Computed values

hexagonal titanium tin nitride Ti4SnN3(10-10) [P63/mmc, no. 194] / DFT-r2SCAN / surface energy per unit area 1.59 J m-2